Simulation summary

When AgMo6Te6 [C2/m] is calculated with r²SCAN+rVV10, the elastic tensor component C46 is 2.6 GPa.
When CaIn(PO4)2 [C2/m] is calculated with r²SCAN, the elastic tensor component C55 is 45.5 GPa, the elastic tensor component C66 is 26.9 GPa, the elastic tensor component C15 is -15.4 GPa and the elastic tensor component C25 is -4.2 GPa.
We ran r²SCAN on LaIr2GaSi [P4/nmm] and found that its elastic tensor component C11 is 210 GPa, its elastic tensor component C12 is 161 GPa, its elastic tensor component C13 is 125 GPa, its elastic tensor component C33 is 227 GPa, its elastic tensor component C44 is 66.5 GPa and its elastic tensor component C66 is 61.3 GPa.
When WSb2O6 [P2_1] is calculated with r²SCAN, the elastic tensor component C46 is 0.9 GPa.
We ran r²SCAN on La12Ni6P [Im-3] and found that its elastic tensor component C11 is 40.4 GPa, its elastic tensor component C12 is 31.1 GPa and its elastic tensor component C44 is 0.3 GPa.
We ran r²SCAN on Hf3Mo2Pd [Cmmm] and found that its elastic tensor component C44 is 61.3 GPa, its elastic tensor component C55 is 49.0 GPa and its elastic tensor component C66 is 75.8 GPa.
We ran r²SCAN on Ba2Pt4InGa3 [P-4m2] and found that its elastic tensor component C11 is 125 GPa, its elastic tensor component C12 is 66.2 GPa, its elastic tensor component C13 is 78.3 GPa, its elastic tensor component C33 is 121 GPa, its elastic tensor component C44 is 28.8 GPa and its elastic tensor component C66 is 3.3 GPa.
When Ti6MnRu5 [Immm] is calculated with r²SCAN, the elastic tensor component C44 is 88.1 GPa, the elastic tensor component C55 is 164 GPa and the elastic tensor component C66 is 87.5 GPa.